Tb₃Fe₅O₁₂ (Ia3̄d) was studied in revPBE, where its elastic constant C33 equals 222 GPa, its elastic constant C44 equals 65.1 GPa and its elastic constant C66 equals 65.1 GPa.
Within r²SCAN+U, a (010)-oriented Li₂Mn₂Si₄O₁₁ surface (P1̄) is found to have a surface energy of 0.94 J/m2.
Within r²SCAN with HSE06 band edges, a Mn atom occupying a Sc lattice site (MnSc) in Sc₂TeO₆ (P4₂/mnm) (under the most favorable growth conditions for the defect) is found to have a formation energy with Fermi level in mid gap of 0.49 eV.
Within PET-OMat-S (machine-learned potential), B₂Ga₂Al₃P₇ (R3m) (same cell size and shape as B₂Ga₂Al₃As₇) (remark: without LO-TO splitting) is found to have a highest zone-center phonon frequency of 633 cm-1.
Within DFT-r2SCAN, YCu₃Zn₂ (P6/mmm) is found to have a reflectance (450 nm) of 46 %, a reflectance (550 nm) of 65 %, a reflectance (633 nm) of 75 % and a reflectance (650 nm) of 77 %.
rutile-type TaO₂ was studied in DFT-r2SCAN, where its width of hyperbolic range equals 1.93 eV and its mean interband ε2 from 800 to 2500 nm equals 0.85.
Within DFT-r2SCAN, MgS (P6₃mc) is found to have an elastic constant (C11) of 90.6 GPa, an elastic constant (C12) of 49.9 GPa, an elastic constant (C13) of 40.4 GPa, an elastic constant (C33) of 95.8 GPa and an elastic constant (C44) of 19.0 GPa.
Within AM05, Sc3Ir2Sn3 (P-62m) is found to have a formation energy of -0.77 eV/atom.
Within DFT-HSE06, YScCr₂O₆ (R3) is found to have an electronic permittivity of 4.59, a refractive index of 2.14, a birefringence of 0.043, a reflectance below the gap of 0.132 and an electronic polarisability of 14.2 Å³ per formula unit.
Within r²SCAN+rVV10, the (0001) surface of Ta3MoS8 (P63/mmc) is found to have a work function of 6.16 eV.
GaCr₃VSe₈ (R3m) was studied in DFT-r2SCAN, where its nearest neighbours (Ga–Se) equals 2.42 Å, its nearest neighbours (V–Se) equals 2.43 Å and its nearest neighbours (Cr–Se) equals 2.48 Å.
YCu₂Al₅ (Immm) was studied in DFT-r2SCAN, where its interband ε2 (0.5 eV) equals 40, its interband ε2 (0.75 eV) equals 36, its interband ε2 (1 eV) equals 39, its interband ε2 (1.25 eV) equals 38, its interband ε2 (1.5 eV) equals 34 and its interband ε2 (2 eV) equals 34.
Within DFT-r2SCAN, RuSi₂ (I4/mmm) is found to have a formation energy of -0.25 eV/atom. When RuSi2 (phase not stated) is measured, the formation enthalpy is -16 kcal/mol (298 K).
Within r²SCAN+U, a (112̄0)-oriented CrF₃ surface (R3̄c) (2 F termination above F) is found to have a filled surface states above valence top of 0.70 eV, an empty surface states below conduction bottom of 0.23 eV and a tensile surface stress averaged over directions of -0.2 N/m.
a (100)-oriented Cu₂HfS₃ surface (P2₁/m) (6.0 Å thick layer) was studied in r²SCAN+D3(BJ)-ATM, where its surface energy equals 0.45 J/m2.
Pd₂Pt₇ (P3̄1m) was studied in DFT-r2SCAN, where its formation energy equals -0.02 eV/atom.